Simulation summary

compound & space group & system & theory & remark & result & measured \\
\hline
Ag2ZnAlF7 & Imma & - & DFT-r2SCAN & - & ΔH$_{f}$ -2.56 eV atom⁻¹ & - \\
Na9Ni5Sn5O19 & P1 & - & r²SCAN+U & - & calculated minimum direct band gap 2.20 eV; bandgap calculated with spin–orbit coupling (SOC) 1.90 eV & - \\
AcOF & No. 216 & - & DFT-r2SCAN & - & volume per atom 17.6 Å^3/atom & - \\
AuLa3N & P4/mbm & - & r²SCAN+rVV10 & - & average Bader volume of La 24.0 Å3; average Bader volume of Au 38.9 Å3; average Bader volume of N 14.8 Å3 & - \\
B2 Ru2 Tb1 & I4/mmm & -1% uniaxial strain along [110] & DFT-PBEsol & without LO-TO splitting & top zone-centre optical mode 564 cm^-1 & - \\
HoBi & Fm-3m & - & r²SCAN+rVV10 & - & N(E$_{F}$) 0.12 per eV per atom & - \\
CoGaGe$_{2}$ & No. 63 & dilute solid solution of zinc & DFT-r2SCAN & - & solution enthalpy ΔH$_{sol}$ of zinc -0.72 eV; E$_{sol}$(Zn) at the solubility limit -0.60 eV; volume change per Zn solute atom -4.8 Å3 & - \\
MoC & No. 216 & - & DFT-r2SCAN & - & mean density of states in a window of roughly ±0.2 eV centred on E$_{F}$ 0.623 states/eV per atom; mean carrier speed at the Fermi energy 3.713 10⁵ m/s; Hill shear modulus 36.98 GPa; Young's modulus E in the Hill approximation 105.7 GPa; energy relative to the WC-type phase 577.3 meV per atom; ν$_{VRH}$ 0.429 & MoC (hexagonal): Poisson's ratio 0.204 \\
Sr$_{5}$Au$_{2}$O$_{8}$ & No. 139 & - & DFT-r2SCAN & - & √⟨u²⟩ per Cartesian component for Sr at 0 K 0.041 Å; √⟨u²⟩ per Cartesian component for Au at 0 K 0.029 Å; √⟨u²⟩ per Cartesian component for O at 0 K 0.058 Å & - \\
TiP2O6F2 & P-3 & at 1 GPa & HSE06+D3 & - & calculated minimum vertical band gap 4.580 eV & - \\
NpS$_{2}$(0 0 1) & No. 129 & 22.4 Å film & DFT (LDA) & - & mean density of states in a window of roughly ±0.2 eV centred on E$_{F}$ 2.109 states/eV per atom; near-E$_{F}$ spin polarization 85.54 %; largest single-site spin moment (m$_{max}$) 3.242 μB & - \\
LaTe$_{2}$ & No. 129 & - & r²SCAN+rVV10 & - & density of states at the Fermi level with spin-orbit coupling 0.19 per eV per atom & - \\
Ba11PbBi8W4O36 & P1 & - & DFT-r2SCAN & with spin-orbit coupling & energy above the convex hull of competing phases 46 meV per atom & - \\
FeMo3O6 & R3 & - & r²SCAN+U & - & volume per atom 11.6 Å^3/atom & - \\
Ba$_{2}$PdSe & No. 63 & - & r²SCAN+rVV10 & - & reflectance trough wavelength 400 nm; R at the reflectance dip 24 % & - \\
SrCaMnTiO$_{6}$ & No. 4 & - & r²SCAN+U & - & volume per atom 11.1 Å^3/atom & - \\
Sc$_{2}$S & No. 164 & +3.6% uniaxial strain along [1-100], other dimensions held & PET-MAD-S 1.6 (machine-learned potential) & without LO-TO splitting & top zone-centre optical mode 319 cm^-1 & - \\
CaZnOSe & No. 186 & electron transport & r²SCAN + spin-orbit coupling & - & highest power factor normalised by the relaxation time at 300 K 2.0 ×10¹⁰ W/(m K² s); highest power factor normalised by the relaxation time at 600 K 5.3 ×10¹⁰ W/(m K² s); highest power factor normalised by the relaxation time at 900 K 9.6 ×10¹⁰ W/(m K² s) & - \\
Zr$_{6}$Bi$_{2}$P & No. 189 & - & DFT-r2SCAN & - & unscreened Drude plasma energy 2.23 eV; lowest bare plasma energy over all polarisations 1.96 eV; first (lowest) plasmon energy 17.52 eV; −Re(ε)/Im(ε) at a wavelength of 633 nm 0.06; solar absorptivity of the opaque material 45 %; luminous transmittance of a 10 nm thick film 25 % & - \\
Ca3MnTa3N8 & R-3m & - & DFT-r2SCAN & - & ΔH$_{f}$ -1.26 eV atom⁻¹ & - \\
C4H13Na5O16P2 & C2/c & - & r²SCAN+rVV10 & - & stiffness coefficient c$_{46}$ 1.0 GPa & - \\
IrMoO$_{5}$ & No. 9 & - & r²SCAN+rVV10 & - & volume per atom 11.2 Å^3/atom & - \\
Ni$_{2}$B & No. 194 & - & MACE-MPA-0 (machine-learned potential) & - & lowest ω$_{opt}$(Γ) (< 0 if imaginary) 74.14 cm^-1 & - \\
Pt2Si2Tb & I4/mmm & - & DFT-r2SCAN & - & averaged Tb self-IFC 94 N/m; averaged Pt self-IFC 112 N/m; averaged Si self-IFC 171 N/m & - \\
Cs3RbPb2Sn2 & P23 & - & r²SCAN+rVV10 & - & theoretical density 4.97 g cm⁻³; energy above the convex hull of competing phases 19 meV per atom; atomization energy per atom 2.43 eV atom⁻¹ & - \\
Ca$_{2}$Ir$_{3}$Si & No. 166 & neutral V$_\text{Ir}$, 24-atom cell, from the pure elements & DFT-PBEsol & - & E$_{form}$ 1.39 eV & - \\
La$_{2}$NiTiO$_{6}$ & No. 14 & at 300 K & r²SCAN+U & - & lattice thermal conductivity κ$_{L}$ 4.2 W m⁻¹ K⁻¹; lattice thermal conductivity κ$_{l}$ in the absence of isotopic disorder 4.2 W m⁻¹ K⁻¹; lattice thermal conductivity at a grain size of 100 nm 2.6 W m⁻¹ K⁻¹; lattice heat diffusivity 1.5 mm²/s; constant-volume heat capacity 2.74 MJ/(m³ K); heat-capacity-weighted anharmonic linewidth (% of frequency) 2.9 & - \\
TiVCl$_{6}$ & No. 12 & Cd$_\text{V}$, 1 in 4 & rVV10 & - & substitution energy E$_{sub}$ 1.11 eV & - \\
Ni$_{15}$Al$_{4}$Ge & No. 123 & - & DFT-r2SCAN & - & PDOS(E$_{F}$) of nickel 3d orbitals per eV per atom of Ni 0.64; PDOS(E$_{F}$) of aluminum 3p orbitals per eV per atom of Al 0.13; PDOS(E$_{F}$) of germanium 4s orbitals per eV per atom of Ge 0.030; PDOS(E$_{F}$) of germanium 4p orbitals per eV per atom of Ge 0.16 & - \\
BaTiGe$_{3}$O$_{9}$ & No. 188 & - & DFT-r2SCAN & - & bulk modulus B 105 GPa & - \\
Ba$_{5}$Co$_{5}$O$_{14}$(1 0 0) & No. 5 & outermost layer Ba$_{2}$CoO$_{2}$, subsurface O & r²SCAN+U & - & filled surface-state level above E$_{v}$ 0.29 eV; direction-averaged surface stress (tensile positive) 0.9 N/m & - \\
Bi2CuRhO6 & P21/c & - & r²SCAN+U & - & magnitude of the Cu spin magnetic moment with spin-orbit coupling 0.61 μB; magnitude of the Rh spin magnetic moment with spin-orbit coupling 0.27 μB; total spin magnetic moment with spin-orbit coupling 0.07 μB per formula unit & - \\